O$_{3}$Sr$_{2}$Zn in Pnma, neutral Va$_{O}$ defect, 4c site (0.02, 0.25, 0.4), under O-rich conditions; r2SCAN; formation energy of the unrelaxed defect 5.18 eV; change in net magnetisation 0.0 μB